DFT results

| compound | symmetry | system | functional | deformation potential constant E1 for electrons [eV] |
|---|---|---|---|---|
| LuCuCd2Se4 | P3m1 | temperature: 300, bands: hse06, carriers: electrons, doping: 19 | strained cells' levels (r2SCAN, without spin-orbit coupling) | 3.9 |